According to r²SCAN+rVV10 and r²SCAN, Ca5Sb3F (I4/mcm) has an effective longitudinal optical phonon frequency of 23 meV.

At the DFT-r2SCAN level, Ni2Ga (P-3m1) shows a Re εr at 633 nm wavelength of -6.8 and an imaginary part of the dielectric function at 633 nm of 14.

At the HISS level, TiRhAu (C2/c) shows a calculated band-gap energy of 0.00 eV.

At the DFT-r2SCAN level, Fe4AuAl5 (P4/mmm) shows a bulk modulus of 124 GPa.